DFT results

orthorhombic Ca2IrGe3 (Fmmm) by r2SCAN meta-GGA => states at the Fermi level per eV per atom of its element (Ca 3d) 0.32, states at the Fermi level per eV per atom of its element (Ir 5d) 0.83, states at the Fermi level per eV per atom of its element (Ge 4s) 0.017, states at the Fermi level per eV per atom of its element (Ge 4p) 0.48
orthorhombic La3CuZn (Cmcm) by r2SCAN meta-GGA => states at the Fermi level per eV per atom of its element (La 5d) 1.14, states at the Fermi level per eV per atom of its element (La 4f) 0.10, states at the Fermi level per eV per atom of its element (Cu 3d) 0.19, states at the Fermi level per eV per atom of its element (Zn 3d) 0.019
tetragonal Hf8Si (I4/mmm) by r2SCAN meta-GGA => states at the Fermi level per eV per atom of its element (Hf 5d) 0.90, states at the Fermi level per eV per atom of its element (Si 3p) 0.15
tetragonal ZrNi5Al4 (P4/mmm) by r2SCAN meta-GGA => states at the Fermi level per eV per atom of its element (Zr 4d) 1.16, states at the Fermi level per eV per atom of its element (Ni 3d) 0.57, states at the Fermi level per eV per atom of its element (Al 3p) 0.26
tetragonal La2Cu3ZnGa4 (P-4m2) by r2SCAN meta-GGA => states at the Fermi level per eV per atom of its element (La 5d) 0.95, states at the Fermi level per eV per atom of its element (La 4f) 0.084, states at the Fermi level per eV per atom of its element (Cu 3d) 0.14, states at the Fermi level per eV per atom of its element (Zn 3d) 0.015, states at the Fermi level per eV per atom of its element (Ga 4s) 0.039, states at the Fermi level per eV per atom of its element (Ga 4p) 0.47
orthorhombic NiIn2 (Fddd) by r2SCAN meta-GGA => states at the Fermi level per eV per atom of its element (Ni 3d) 0.42, states at the Fermi level per eV per atom of its element (In 5s) 0.074, states at the Fermi level per eV per atom of its element (In 5p) 0.23
orthorhombic Ti3Nb (Pmmn) by r2SCAN meta-GGA => states at the Fermi level per eV per atom of its element (Ti 3d) 1.09, states at the Fermi level per eV per atom of its element (Nb 4d) 0.83
orthorhombic Ba2Zr2O5 (Imma) by r2SCAN meta-GGA => states at the Fermi level per eV per atom of its element (Ba 5d) 0.047, states at the Fermi level per eV per atom of its element (Zr 4d) 0.14, states at the Fermi level per eV per atom of its element (O 2p) 0.003
orthorhombic SrCa3Pd (Pmn21) by r2SCAN+rVV10 => states at the Fermi level per eV per atom of its element (Sr 4d) 0.76, states at the Fermi level per eV per atom of its element (Ca 3d) 0.42, states at the Fermi level per eV per atom of its element (Pd 4d) 0.031
orthorhombic Cu3Ge by r2SCAN meta-GGA => states at the Fermi level per eV per atom of its element (Cu 3d) 0.10, states at the Fermi level per eV per atom of its element (Ge 4s) 0.058, states at the Fermi level per eV per atom of its element (Ge 4p) 0.45
Rh4CuAl5 (P4/mmm) by r2SCAN meta-GGA => states at the Fermi level per eV per atom of its element (Rh 4d) 0.29, states at the Fermi level per eV per atom of its element (Cu 3d) 0.054, states at the Fermi level per eV per atom of its element (Al 3p) 0.13
tetragonal HfVSn (P4/nmm) by r2SCAN meta-GGA => states at the Fermi level per eV per atom of its element (Hf 5d) 0.54, states at the Fermi level per eV per atom of its element (V 3d) 0.71, states at the Fermi level per eV per atom of its element (Sn 5s) 0.004, states at the Fermi level per eV per atom of its element (Sn 5p) 0.10
rhombohedral Cu3CrTe3S (R3m) by r2SCAN meta-GGA => states at the Fermi level per eV per atom of its element (Cu 3d) 0.14, states at the Fermi level per eV per atom of its element (Cr 3d) 0.63, states at the Fermi level per eV per atom of its element (Te 5s) 0.004, states at the Fermi level per eV per atom of its element (Te 5p) 0.29, states at the Fermi level per eV per atom of its element (S 3p) 0.14
hexagonal Y5NiPb3 (P63/mcm) by r2SCAN meta-GGA => states at the Fermi level per eV per atom of its element (Y 4d) 1.02, states at the Fermi level per eV per atom of its element (Ni 3d) 0.41, states at the Fermi level per eV per atom of its element (Pb 6s) 0.015, states at the Fermi level per eV per atom of its element (Pb 6p) 0.19
tetragonal CrPd6Au2 (P42/mnm) by r2SCAN meta-GGA => states at the Fermi level per eV per atom of its element (Cr 3d) 1.82, states at the Fermi level per eV per atom of its element (Pd 4d) 1.09, states at the Fermi level per eV per atom of its element (Au 5d) 0.27
rhombohedral SrHfBi2 (R-3m) by r2SCAN+rVV10 => states at the Fermi level per eV per atom of its element (Sr 4d) 0.13, states at the Fermi level per eV per atom of its element (Hf 5d) 0.32, states at the Fermi level per eV per atom of its element (Bi 6s) 0.002, states at the Fermi level per eV per atom of its element (Bi 6p) 0.11
FeRh14Zn (Amm2) by r2SCAN meta-GGA => states at the Fermi level per eV per atom of its element (Fe 3d) 0.54, states at the Fermi level per eV per atom of its element (Rh 4d) 1.23, states at the Fermi level per eV per atom of its element (Zn 3d) 0.026
ThAgSn (P63/mmc) by r2SCAN meta-GGA => states at the Fermi level per eV per atom of its element (Th 6d) 1.04, states at the Fermi level per eV per atom of its element (Th 5f) 0.25, states at the Fermi level per eV per atom of its element (Ag 4d) 0.043, states at the Fermi level per eV per atom of its element (Sn 5s) 0.008, states at the Fermi level per eV per atom of its element (Sn 5p) 0.12
tetragonal LaRuRhGa2 (I-4m2) by r2SCAN meta-GGA => states at the Fermi level per eV per atom of its element (La 5d) 0.55, states at the Fermi level per eV per atom of its element (La 4f) 0.040, states at the Fermi level per eV per atom of its element (Ru 4d) 0.38, states at the Fermi level per eV per atom of its element (Rh 4d) 0.13, states at the Fermi level per eV per atom of its element (Ga 4s) 0.021, states at the Fermi level per eV per atom of its element (Ga 4p) 0.21
MgAg7Zn5 (Imm2) by r2SCAN meta-GGA => states at the Fermi level per eV per atom of its element (Ag 4d) 0.037, states at the Fermi level per eV per atom of its element (Zn 3d) 0.006
Sr2YCu4O8 (Cmmm) by r2SCAN meta-GGA => states at the Fermi level per eV per atom of its element (Sr 4d) 0.011, states at the Fermi level per eV per atom of its element (Y 4d) 0.008, states at the Fermi level per eV per atom of its element (Cu 3d) 0.29, states at the Fermi level per eV per atom of its element (O 2p) 0.14
tetragonal V2Co9Pd (P4/mmm) by r2SCAN meta-GGA => states at the Fermi level per eV per atom of its element (V 3d) 0.51, states at the Fermi level per eV per atom of its element (Co 3d) 0.94, states at the Fermi level per eV per atom of its element (Pd 4d) 0.41
Ho5Ir2 (C2/c) by r2SCAN meta-GGA => states at the Fermi level per eV per atom of its element (Ho 5d) 0.92, states at the Fermi level per eV per atom of its element (Ir 5d) 0.19
tetragonal Mg2Rh5Si2As (P4/mbm) by r2SCAN meta-GGA => states at the Fermi level per eV per atom of its element (Rh 4d) 0.23, states at the Fermi level per eV per atom of its element (Si 3p) 0.084, states at the Fermi level per eV per atom of its element (As 4s) 0.058, states at the Fermi level per eV per atom of its element (As 4p) 0.24
tetragonal ScPdPt2 (P4/mmm) by r2SCAN meta-GGA => states at the Fermi level per eV per atom of its element (Sc 3d) 0.34, states at the Fermi level per eV per atom of its element (Pd 4d) 0.77, states at the Fermi level per eV per atom of its element (Pt 5d) 0.74
Zr3Co2Ru (Cmmm) by r2SCAN meta-GGA => states at the Fermi level per eV per atom of its element (Zr 4d) 0.60, states at the Fermi level per eV per atom of its element (Co 3d) 0.22, states at the Fermi level per eV per atom of its element (Ru 4d) 0.20
monoclinic Au3Sn3Sb (P21/m) by r2SCAN meta-GGA => states at the Fermi level per eV per atom of its element (Au 5d) 0.091, states at the Fermi level per eV per atom of its element (Sn 5s) 0.067, states at the Fermi level per eV per atom of its element (Sn 5p) 0.42, states at the Fermi level per eV per atom of its element (Sb 5s) 0.042, states at the Fermi level per eV per atom of its element (Sb 5p) 0.59
triclinic PdAu7In4 (P-1) by r2SCAN meta-GGA => states at the Fermi level per eV per atom of its element (Pd 4d) 0.24, states at the Fermi level per eV per atom of its element (Au 5d) 0.083, states at the Fermi level per eV per atom of its element (In 5s) 0.12, states at the Fermi level per eV per atom of its element (In 5p) 0.40
cubic Sr2Pt2O7 (Fd-3m) by r2SCAN meta-GGA => states at the Fermi level per eV per atom of its element (Sr 4d) 0.044, states at the Fermi level per eV per atom of its element (Pt 5d) 0.35, states at the Fermi level per eV per atom of its element (O 2p) 0.22
orthorhombic MnRh4Al3 (Pmmm) by r2SCAN meta-GGA => states at the Fermi level per eV per atom of its element (Mn 3d) 0.27, states at the Fermi level per eV per atom of its element (Rh 4d) 0.21, states at the Fermi level per eV per atom of its element (Al 3p) 0.091
La2AuIn7 (P4mm) by r2SCAN meta-GGA => states at the Fermi level per eV per atom of its element (La 5d) 0.45, states at the Fermi level per eV per atom of its element (La 4f) 0.14, states at the Fermi level per eV per atom of its element (Au 5d) 0.066, states at the Fermi level per eV per atom of its element (In 5s) 0.061, states at the Fermi level per eV per atom of its element (In 5p) 0.14
orthorhombic Ba3NbP4 (Pnma) by r2SCAN+rVV10 => states at the Fermi level per eV per atom of its element (Ba 5d) 0.063, states at the Fermi level per eV per atom of its element (Nb 4d) 0.31, states at the Fermi level per eV per atom of its element (P 3p) 0.091